Calculated properties

## MgZn3S4 (space group P-43m)
WC results
volume of the unit cell: 160.2 Å³
number of formula units Z: 1

## MgRuGa (space group I4mm)
GGA-PBEsol results
unit cell volume (Z = 2): 91.16 Å³

## Y2Co3Rh (space group R-3m)
MACE-MPA-0 (machine-learned potential) results
remark: not the ground state
conventional cell volume (hexagonal axes): 291.7 Å³
number of atoms in the cell: 18

## CsAgS (space group P4/nmm)
rev-vdW-DF2 results
volume of the conventional unit cell (Z = 2): 163.7 Å³
volume per atom: 27.28 Å³

## rock-salt BaSe (space group Fm-3m)
PET-MAD-S 1.6+D3(BJ) (machine-learned potential) results
cell volume (Z = 4): 287.7 Å³
volume per atom: 35.96 Å³

## HfTiN2 (space group P4/mmm)
MACE-MPA-0 (machine-learned potential) results
unit cell volume: 43.05 Å³
number of formula units Z: 1

## Y2O3 (space group R-3c)
GGA-PBEsol results
volume of the conventional unit cell (hexagonal axes, Z = 6): 428.4 Å³
volume per atom: 14.28 Å³

## YAl (space group Pm-3m)
GGA-PBEsol results
cell volume (Z = 1): 45.27 Å³
volume per atom: 22.63 Å³

## LaYCd2In2 (space group P3m1)
GGA-PBEsol results
unit cell volume (6 atoms): 153.2 Å³

## Ag2GeS2Se (space group Cmc21)
HSE results
volume of the unit cell (Z = 4): 572.7 Å³

## Ga3PAs2 (space group I4/mmm)
r²SCAN results
unit-cell volume: 218.1 Å³
number of formula units Z: 2

## SrMn2Te3 (space group P-3m1)
HSE results
remark: not the ground state
cell volume: 174.7 Å³
number of formula units Z: 1

## cubic BaCl2 (space group Fm-3m)
LDA results
volume of the conventional unit cell (12 atoms): 364.1 Å³
volume per atom: 30.34 Å³

## CdV4O11 (space group Cmcm)
r²SCAN results
conventional cell volume: 903.0 Å³
number of atoms in the cell: 64

## 1T-tin disulfide
r2SCAN+rVV10, at 300 K with vibrations results
unit-cell volume (Z = 1): 70.02 Å³

## Sc3Ge10SbTe16 (space group P-1)
r2SCAN+rVV10 results
unit cell volume: 847.2 Å³
number of formula units Z: 1